First-principles data

r2SCAN+SOC predicts that MoIr (No. 65) has a unit cell volume (8 atoms) of 119.4 Å³.

r2SCAN predicts that PbRh3O6 (No. 63) has a cell volume V of 560.8 Å³, a number of formula units Z of 4 and a volume per atom of 14.02 Å³.

r2SCAN predicts that beta-DyAl3 (No. 166) has a conventional cell volume (hexagonal axes) of 1141 Å³, a number of formula units Z of 15 and a volume per atom of 19.02 Å³.

SevenNet-0 (machine-learned potential) predicts that Ba3LaO4 (C2/m) has a cell volume of 334.8 Å³ and a number of atoms in the cell of 16.

r2SCAN+rVV10 predicts that KPb2CeSe4 (No. 10) has a cell volume V (Z = 1) of 236.7 Å³.

MACE-MPA-0 (machine-learned potential) gives Mo2WN6 (No. 21) a cell volume V of 383.9 Å³ and a number of atoms in the cell of 18.

r2SCAN+U predicts that Bi2NiO6 (No. 150) has a cell volume of 338.9 Å³, a number of atoms in the cell of 27 and a volume per atom of 12.55 Å³.

PBEsol predicts that TiMoSi6C8 (R3m) has a unit-cell volume (hexagonal axes) of 525.0 Å³ and a number of formula units Z of 3.

r2SCAN+rVV10 gives SrAs2O6 (No. 162) a conventional cell volume of 111.1 Å³, a number of atoms in the cell of 9 and a volume per atom of 12.34 Å³.

EAM (force field) predicts that Co3AlFe2 (No. 164) has a cell volume V of 71.15 Å³, a number of atoms in the cell of 6 and a volume per atom of 11.86 Å³.

PBEsol predicts that Lu2Se3 (P21/m) has a unit cell volume (Z = 4) of 479.6 Å³.

r2SCAN gives ScInN2 (No. 10) a unit cell volume of 416.0 Å³ and a number of formula units Z of 8.

HSEsol predicts that AlB2-type lutetium diboride has a unit cell volume (3 atoms) of 33.00 Å³.

r2SCAN gives SrPd2Hg (No. 166) a conventional cell volume (hexagonal axes, 36 atoms) of 764.3 Å³.

LDA predicts that Mn2CoPd (No. 123) has a unit cell volume (4 atoms) of 49.08 Å³.

r2SCAN+D4 predicts that CdSCl (No. 11) has a unit-cell volume (Z = 2) of 133.4 Å³.

PBEsol predicts that NiCu2Ti (No. 216) has a volume of the conventional unit cell of 194.1 Å³, a number of formula units Z of 4 and a volume per atom of 12.13 Å³.

r2SCAN+rVV10 gives MgCd2Te3 (No. 9) a cell volume V (Z = 4) of 821.3 Å³.

r2SCAN gives Zr3Ti2VCu2 (No. 5) a cell volume of 280.5 Å³, a number of atoms in the cell of 16 and a volume per atom of 17.53 Å³.

r2SCAN predicts that SnGeTe2 (No. 160) has a conventional cell volume (hexagonal axes) of 365.9 Å³ and a number of atoms in the cell of 12.

SevenNet-l3i5+D3(BJ) (machine-learned potential) predicts that ZrNI (zirconium nitride iodide) (No. 129) has a unit cell volume of 130.7 Å³ and a number of formula units Z of 2.

PET-MAD-S 1.6+D3(BJ) (machine-learned potential) gives PoSe2 (No. 12) a unit cell volume of 175.6 Å³ and a number of atoms in the cell of 6.

r2SCAN+rVV10 gives GaMoTe2 (No. 12) a conventional cell volume of 1538 Å³ and a number of atoms in the cell of 48.

r2SCAN gives Mg5Cd3C4 (P-43m) a volume of the conventional unit cell of 172.0 Å³, a number of formula units Z of 1 and a volume per atom of 14.33 Å³.